Computed values

ScZr5N6 in C2/m / DFT (r2SCAN) / ρ_calc: 6.79 g/cm³ / decomposition energy ΔE_d (compound minus competing phases): 6 meV atom⁻¹ / cohesion energy: 7.09 eV atom⁻¹ / D(E_F): 0.28 per eV per atom
Zr3CP in Cmcm / DFT (r2SCAN) / ρ_calc: 6.31 g/cm³ / decomposition energy ΔE_d (compound minus competing phases): -37 meV atom⁻¹ / cohesion energy: 6.78 eV atom⁻¹ / D(E_F): 0.38 per eV per atom
ordered Cd0.5Mg0.5S0.25Te0.75 in Pmm2 / DFT (r2SCAN) / ρ_calc: 4.531 g/cm³ / mean nearest-neighbour distance: 2.697 angstrom / cell parameter a: 4.490 angstrom / lattice parameter b: 4.507 angstrom / c-axis lattice parameter: 12.46 angstrom / mean Mg-site bond distance (CN = 4): 2.714 angstrom
antiperovskite InEr3C in Pm-3m / DFT (PBEsol) (remark: not the ground state) / ρ_calc: 9.239 g/cm³ / mean nearest-neighbour distance: 2.617 angstrom / cell parameter a: 4.834 angstrom / mean C-site bond distance (CN = 6): 2.417 angstrom [measured: a = 4.832 Å (cubic antiperovskite)]
CoAsTe in P213 / r2SCAN+rVV10 / ρ_calc: 8.18 g/cm³ / decomposition energy ΔE_d (compound minus competing phases): 30 meV atom⁻¹ / cohesion energy: 3.74 eV atom⁻¹
Mg2TeO5 in Cmcm / DFT (r2SCAN) / ρ_calc: 4.37 g/cm³ / decomposition energy ΔE_d (compound minus competing phases): 44 meV atom⁻¹ / cohesion energy: 4.57 eV atom⁻¹
Cu-Au-Zn compound Cu4Au3Zn in P4/mmm / DFT (r2SCAN) / ρ_calc: 13.43 g/cm³ / cohesion energy: 3.49 eV atom⁻¹ / D(E_F): 0.291 per eV per atom
glassy 74HfO2–26TiO2 (mol%) / r2SCAN+rVV10 (remark: a learned potential made the glass) / volumetric mass density: 8.187 g/cm³ / Young's modulus (Y): 141.782 GPa / mean coordination of the cations: 6.310 / mean bond length ⟨d⟩: 2.070 angstrom / energy of formation: -3.615 eV atom⁻¹
ordered In0.6Al0.4As0.2Sb0.8 in R3m / DFT (r2SCAN) / ρ_calc: 5.072 g/cm³ / mean nearest-neighbour distance: 2.672 angstrom / cell parameter a: 4.465 angstrom / c-axis lattice parameter: 54.64 angstrom / mean As-site bond distance (CN = 4): 2.644 angstrom
W2MoCa4SeO16 in P2 / DFT (r2SCAN) / ρ_calc: 5.133 g/cm³ / mean nearest-neighbour distance: 1.871 angstrom / cell parameter a: 5.208 angstrom / lattice parameter b: 11.43 angstrom / c-axis lattice parameter: 5.213 angstrom / lattice parameter β (conventional cell): 90.00 degrees
CuNbS2 (copper niobium sulfide) in R3m / optB86b-vdW / ρ_calc: 5.61 g/cm³ / decomposition energy ΔE_d (compound minus competing phases): 37 meV atom⁻¹ / D(E_F): 0.04 per eV per atom
CdCu2SiSe4 in Pmn21 / DFT (r2SCAN) / ρ_calc: 5.40 g/cm³ / decomposition energy ΔE_d (compound minus competing phases): -3 meV atom⁻¹ / cohesion energy: 3.43 eV atom⁻¹
Tl2HgSnTe4 (thallium mercury tin telluride) in I-42m / r2SCAN+rVV10 / ρ_calc: 7.90 g/cm³ / decomposition energy ΔE_d (compound minus competing phases): -17 meV atom⁻¹ / cohesion energy: 2.66 eV atom⁻¹
GaHg2Te3Br in Pc / r2SCAN+rVV10 / ρ_calc: 6.62 g/cm³ / cohesion energy: 2.26 eV atom⁻¹
Ag2PdO2 in Immm / DFT (r2SCAN) / ρ_calc: 8.61 g/cm³ / decomposition energy ΔE_d (compound minus competing phases): 36 meV atom⁻¹
Y4CoGe8 in Cm / DFT (r2SCAN) / ρ_calc: 6.34 g/cm³ / decomposition energy ΔE_d (compound minus competing phases): -3 meV atom⁻¹ / cohesion energy: 4.71 eV atom⁻¹ / D(E_F): 0.41 per eV per atom
LaSbTe3 in Pnma / rev-vdW-DF2 / ρ_calc: 6.69 g/cm³ / decomposition energy ΔE_d (compound minus competing phases): 75 meV atom⁻¹
ZrSnSe4 (zirconium tin selenide) in Imm2 / rev-vdW-DF2 / ρ_calc: 5.55 g/cm³ / decomposition energy ΔE_d (compound minus competing phases): 38 meV atom⁻¹
glassy 61.5HfO2–18.3Al2O3–20.1SiO2 (mol%) / r2SCAN+rVV10 (remark: a learned potential made the glass) / density d: 6.66 g/cm³
AlScZn2SeS4 in R3m / optB86b-vdW / ρ_calc: 3.65 g/cm³ / decomposition energy ΔE_d (compound minus competing phases): 99 meV atom⁻¹
amorphous Sb31As19Se50 / r2SCAN+rVV10 (remark: a learned potential made the glass) / volumetric mass density: 5.061 g/cm³ / Young's modulus (Y): 18.043 GPa / average atomic coordination: 2.593 / mean bond length ⟨d⟩: 2.599 angstrom / energy of formation: -0.101 eV atom⁻¹
ordered Ga0.75Al0.25N in Pm / DFT (r2SCAN) / ρ_calc: 5.45 g/cm³ / decomposition energy ΔE_d (compound minus competing phases): 4 meV atom⁻¹ / cohesion energy: 4.80 eV atom⁻¹
YSc7O4 (yttrium scandium oxide) in R3m / DFT (PBEsol) / ρ_calc: 4.13 g/cm³ / decomposition energy ΔE_d (compound minus competing phases): 71 meV atom⁻¹ / D(E_F): 0.56 per eV per atom
glassy 41.3HfO2–20Al2O3–13.3La2O3–25.3TiO2 (mol%) / r2SCAN+rVV10 (remark: a learned potential made the glass) / volumetric mass density: 6.062 g/cm³ / Young's modulus (Y): 121.768 GPa / mean coordination of the cations: 5.788 / mean bond length ⟨d⟩: 2.108 angstrom / energy of formation: -3.533 eV atom⁻¹